Simulation summary

Within DFT-PBEsol, AuBaSb in P6_3/mmc is found to have an elastic constant C44 of 26.01 GPa, a Poisson's ratio (Hill average) of 0.263, a longitudinal speed of sound in a polycrystal of 3.275 km/s, a transverse speed of sound in a polycrystal of 1.859 km/s and an elastic Debye temperature of 198.0 K.
Within DFT-PBEsol, Hg3Zr in Pm-3m is found to have an elastic constant C44 of 50.43 GPa, a Poisson's ratio (Hill average) of 0.356, a longitudinal speed of sound in a polycrystal of 3.257 km/s, a transverse speed of sound in a polycrystal of 1.539 km/s and an elastic Debye temperature of 187.3 K.
HgZn2SeTe2 in I-4m2 was studied in PET-OMat-S+D3(BJ) (machine-learned potential), where its elastic constant C44 equals 27.63 GPa, its Poisson's ratio (Hill average) equals 0.323, its longitudinal speed of sound in a polycrystal equals 3.402 km/s, its transverse speed of sound in a polycrystal equals 1.741 km/s and its elastic Debye temperature equals 190.3 K.
In3P2As in I-4m2 was studied in GFN1-xTB (tight binding), where its elastic constant C44 equals 26.27 GPa, its Poisson's ratio (Hill average) equals 0.349, its Vickers hardness (empirical estimate) equals 3.170 GPa, its longitudinal speed of sound in a polycrystal equals 4.284 km/s, its transverse speed of sound in a polycrystal equals 2.064 km/s and its elastic Debye temperature equals 230.2 K.
Within SevenNet-l3i5 (machine-learned potential), SnAl2C2 in P-3m1 is found to have an elastic constant C44 of 4.32 GPa and a Poisson's ratio (Hill average) of 0.374.
Within PET-OMAD-S (machine-learned potential), NbHf3B8 in P6/mmm is found to have an elastic constant C44 of 228.5 GPa, a highest zone-centre vibration of the computed cell of 770.4 cm⁻¹, an energy of mixing from HfB2 and NbB2 in the P6/mmm structure of -10.91 meV/atom, a Poisson's ratio (Hill average) of 0.157, a longitudinal speed of sound in a polycrystal of 6.971 km/s and a transverse speed of sound in a polycrystal of 4.447 km/s.
ZnCdMgTe3 in P3m1 was studied in PET-OMAD-S (machine-learned potential), where its elastic constant C44 equals 12.39 GPa, its Poisson's ratio (Hill average) equals 0.336, its longitudinal speed of sound in a polycrystal equals 3.418 km/s, its transverse speed of sound in a polycrystal equals 1.697 km/s and its elastic Debye temperature equals 178.9 K.
WVN2 in P-6m2 was studied in PET-OMAD-S (machine-learned potential), where its elastic constant C44 equals 184.4 GPa, its Poisson's ratio (Hill average) equals 0.260, its longitudinal speed of sound in a polycrystal equals 7.119 km/s, its transverse speed of sound in a polycrystal equals 4.056 km/s and its elastic Debye temperature equals 638.3 K.
Within PET-OMAD-S (machine-learned potential), Al2ScInN4 in R-3m is found to have an elastic constant C44 of 122.1 GPa, a Poisson's ratio (Hill average) of 0.231, a longitudinal speed of sound in a polycrystal of 8.493 km/s, a transverse speed of sound in a polycrystal of 5.023 km/s and an elastic Debye temperature of 767.5 K.
Within MACE-MPA-0 (machine-learned potential), AlB2N2P in I-4m2 is found to have an elastic constant C44 of 110.8 GPa, a Poisson's ratio (Hill average) of 0.257, a Vickers hardness (empirical estimate) of 13.69 GPa, a longitudinal speed of sound in a polycrystal of 9.306 km/s, a transverse speed of sound in a polycrystal of 5.322 km/s and an elastic Debye temperature of 837.1 K.
AlB2-type scandium diboride in P6/mmm was studied in PET-OMAD-S (machine-learned potential), where its elastic constant C44 equals 169.7 GPa, its highest zone-centre vibration of the computed cell equals 766.5 cm⁻¹, its Poisson's ratio (Hill average) equals 0.120, its longitudinal speed of sound in a polycrystal equals 10.58 km/s, its transverse speed of sound in a polycrystal equals 6.951 km/s and its elastic Debye temperature equals 1058 K. In the lab, it shows a Debye temperature of 1020 K (AlB2 type).
Within DFT-PBEsol, half-Heusler MgAuSn in F-43m is found to have an elastic constant C44 of 34.96 GPa, a Poisson's ratio (Hill average) of 0.327, a longitudinal speed of sound in a polycrystal of 3.727 km/s, a transverse speed of sound in a polycrystal of 1.891 km/s and an elastic Debye temperature of 225.2 K.